compound & symmetry & functional & result \\
\hline
beta-tin monosulfide & - & r2SCAN+rVV10 & exfoliation energy 30.6 meV/Å²; exfoliation energy without the dispersion term 13.4 meV/Å² \\
TaWMo2As4 & Pmm2 & GGA-PBEsol & lowest optical phonon at the zone centre (negative if imaginary) 77.63 cm⁻¹; electron-phonon coupling constant λ 0.314; electrons' mean free path at 300 K 6.378 nm \\